Computed values

Compound, Space group, System, Theory, Result
Li3Ce3PaS8, R-3m, -, r2SCAN, theoretical Eg^dir 0.32 eV; theoretical band-gap energy (incl. SOC) 0.21 eV
InSiTe3, P-31m, "ultrathin sheet, number of layers: 2", PET-OMat-S+D3(BJ) (machine-learned potential), cleaving energy 0.33 J m-2
In2CO, I-42d, -, HSE06, ΔHf -0.16 eV per atom
SrIrZn3, C2/m, -, r2SCAN, DOS(EF) 0.49 per eV per atom
LiAgInF5, C2/c, -, r2SCAN, n(Ag 4d) per atom summed over filled states 10; normalized first moment of the occupied Ag 4d projected density of states about the VBM -0.59 eV; n(In 5s) per atom summed over filled states 0.4; normalized first moment of the occupied In 5s projected density of states about the VBM -6.36 eV; n(In 5p) per atom summed over filled states 0.5; normalized first moment of the occupied In 5p projected density of states about the VBM -4.67 eV
Mg2TeSe, R3m, -, r2SCAN and r2SCAN+rVV10, n (E ⊥ c) 2.163; refractive index for light polarized along the c axis 2.158
Ti2Ga, Cmcm, -, r2SCAN, unit-cell edge length a 3.031 Å; lattice parameter b 13.97 Å; c 4.563 Å
stannite Cu2CdSiTe4, I-42m, "Ag_{Cd}, site fraction 1/4", HSE06, theoretical widest DOS gap near the Fermi level EF 1.222 eV; theoretical energy separation between the highest filled and lowest empty states 0.000 eV
KGe3TaO9, P-6c2, -, r2SCAN, n(K 3p) per atom summed over filled states 6.0; normalized first moment of the occupied K 3p projected density of states about the VBM -10.92 eV; n(Ge 4s) per atom summed over filled states 0.5; normalized first moment of the occupied Ge 4s projected density of states about the VBM -7.31 eV; n(Ge 4p) per atom summed over filled states 0.9; normalized first moment of the occupied Ge 4p projected density of states about the VBM -4.00 eV
niobium iron antimonide half-Heusler, -, "Sn_{Sb}, at the allowed chemical potentials that minimize its formation energy", r2SCAN with HSE06 band edges, formation energy E_f of the defect with charge 0 for a Fermi level at the top of the valence band 0.94 eV; formation energy E_f of the defect with charge -1 for a Fermi level at the top of the valence band 0.95 eV
MgHfRuIr, F-43m, -, r2SCAN, bare Drude plasma energy 5.80 eV; energy of the lowest plasmon mode 16.36 eV; quasi-static Q_LSPR (−ε1/ε2) at 633 nm 0.24; αs (opaque sample) 43 %; luminous transmittance T_lum for a 10 nm thin film 37 %; interband ε2 averaged over 800–2500 nm 22
Sr2MnWO6, P21/c, "(001) surface, ending in O over 2 Sr, from the bulk band edges", r2SCAN+U, surface IP 3.19 eV